When SrPdF6 (R-3) is calculated with r²SCAN, the optical dielectric constant is 2.53, the ε_ion is 2.91, the index of refraction is 1.59, the optical birefringence is 0.023, the R (below Eg) is 0.052 and the electronic polarizability αe is 9.79 Å³ per formula unit.
When AgZn₂GaSe₄ (Pm, #6) is calculated with r²SCAN, the atomic volume is 24 Å³ per atom.
We ran OFR2 on ordered BaHf₀.₅Zr₀.₅SiO₅ (P1̄, #2) and found that its calculated electronic band gap is 4.3 eV.
We ran r²SCAN on SrAgGa (P6̄m2, #187) and found that its Vzz(Ga) is 8.41 ×10²¹ V/m², its Ga-site field-gradient asymmetry parameter is 0.00, its magnitude of the Ga quadrupole coupling constant is 34.8 MHz and its highest nuclear quadrupole resonance frequency of gallium is 17.4 MHz.